Computed values

HSE predicts that ordered Hg$_{0.5}$Zn$_{0.5}$Se (Pmc2$_1$, orthorhombic) has a cell volume V (8 atoms) of 209.3 Å³.

DFT-LDA gives Ca$_3$GaAsO$_3$ (P6$_3$/mmc, hexagonal) a volume of the unit cell of 309.3 Å³ and a number of atoms in the cell of 16.

r²SCAN predicts that manganese(II) selenate (MnSeO$_4$) (Cmcm, orthorhombic) has a unit-cell volume of 315.3 Å³ and a number of atoms in the cell of 24.

optB86b-vdW gives Ta$_4$Co$_3$ (P6/mmm, hexagonal) a unit cell volume (Z = 1) of 100.8 Å³.

r²SCAN+rVV10 gives CsLiMnTe$_2$ (I$\bar{4}$m2, tetragonal) a unit cell volume (Z = 2) of 317.6 Å³.

GGA-PBEsol gives HfZrAg (P4/mmm, tetragonal) a unit-cell volume of 121.2 Å³ and a number of formula units Z of 2.

r²SCAN+rVV10 gives NiCd$_4$In$_7$Sn$_4$As$_{16}$ (I$\bar{4}$, tetragonal) a unit cell volume of 1749 Å³ and a number of atoms in the cell of 64.

r²SCAN+rVV10 predicts that Na3LaSb2 (P-3m1) has a volume of the conventional unit cell of 167.6 Å³ and a number of formula units Z of 1.

vdW-DF2 gives Sc$_5$Si$_3$ (P6$_3$/mcm, hexagonal) a unit cell volume of 326.6 Å³ and a number of atoms in the cell of 16.

SevenNet-l3i5 (machine-learned potential) gives Mg$_2$GeO$_2$Se$_2$ (Cm, monoclinic) a cell volume of 590.4 Å³ and a number of atoms in the cell of 28.

SevenNet-0 (machine-learned potential) gives MgPbB4C4 (P2/m) a unit cell volume of 116.0 Å³ and a number of atoms in the cell of 10.

GFN1-xTB (tight binding) predicts that Sn$_2$Si$_5$C (P$\bar{4}$2m, tetragonal) has a unit-cell volume (8 atoms) of 164.8 Å³.

r²SCAN+D3(BJ) predicts that LiTlCl$_4$ (C2/m, monoclinic) has a volume of the unit cell of 284.8 Å³ and a number of formula units Z of 2.

rev-vdW-DF2 predicts that ZnPbO$_2$ (P4mm, tetragonal) has a volume of the unit cell of 204.6 Å³ and a number of atoms in the cell of 12.

GGA-PBEsol gives rock-salt LaP (Fm-3m) a cell volume of 213.2 Å³ and a number of formula units Z of 4.

r²SCAN gives Ra$_4$Hf$_3$O$_{10}$ (I4/mmm, tetragonal) a volume of the conventional unit cell (Z = 2) of 548.1 Å³.

r²SCAN predicts that Ti$_6$GaSb$_2$ (P$\bar{6}$2m, hexagonal) has a cell volume V (9 atoms) of 162.6 Å³.

PBE+D3(BJ) predicts that zirconium disulphide (ZrS$_2$) (Pa$\bar{3}$, cubic) has a unit-cell volume of 248.0 Å³ and a number of formula units Z of 4.

rVV10 gives Hg3Sb2Cl2 (P-1) a volume of the unit cell of 238.9 Å³, a number of formula units Z of 1 and a volume per atom of 34.12 Å³.

GGA-PBE predicts that Fe$_8$Co$_7$Ni (P4/mmm, tetragonal) has a volume of the conventional unit cell of 183.5 Å³ and a number of atoms in the cell of 16.

r²SCAN+rVV10 gives aluminium nitride (AlN) a volume of the conventional unit cell of 41.48 Å³ and a number of atoms in the cell of 4.

SevenNet-l3i5 (machine-learned potential) predicts that NiRu$_4$ (I4/mmm, tetragonal) has a cell volume (10 atoms) of 136.6 Å³.

SevenNet-l3i5 (machine-learned potential) predicts that In4S5Se (C2) has a cell volume (20 atoms) of 470.7 Å³.

RPBE gives PbAs$_2$O$_6$ (P$\bar{3}$1m, trigonal) a cell volume of 124.7 Å³ and a number of atoms in the cell of 9.

SevenNet-0 (machine-learned potential) predicts that BaCaZrTiO6 (P4mm) has a conventional cell volume of 143.9 Å³ and a number of formula units Z of 1.

HSE gives GaAl$_5$N$_5$As (Cm, monoclinic) a volume of the conventional unit cell (Z = 2) of 289.5 Å³.

PET-OMAD-S (machine-learned potential) gives hcp rhenium a cell volume (2 atoms) of 29.12 Å³.

MACE-MPA-0 (machine-learned potential) predicts that Mn3Co2Ni7 (Pmmm) has a unit-cell volume of 137.1 Å³ and a number of atoms in the cell of 12.

DFT-LDA predicts that Li$_4$Cr$_3$NiO$_8$ (R$\bar{3}$m, rhombohedral) (remark: not the ground state) has a unit-cell volume (hexagonal axes) of 394.3 Å³, a number of atoms in the cell of 48 and a volume per atom of 8.215 Å³.

rSCAN gives beta-brass (CuZn) (Pm$\bar{3}$m, cubic) a unit cell volume of 24.94 Å³ and a number of formula units Z of 1.

r²SCAN predicts that Y$_3$Cu$_4$Si$_4$ (Immm, orthorhombic) has a volume of the unit cell of 368.1 Å³, a number of formula units Z of 2 and a volume per atom of 16.73 Å³.

MACE-MPA-0 (machine-learned potential) predicts that Ti$_2$Hf$_2$O$_7$ (C2/m, monoclinic) has a unit cell volume (Z = 2) of 307.7 Å³.